evGW0@PBEsol run on hexagonal ordered Si0.5Ge0.5 [P-6m2] finished: calculated Eg (direct) = 1.169 eV
PBEsol+D4+SOC run on trigonal ThNa2As2 [P-3m1] finished: V/N = 25.3 Å3/atom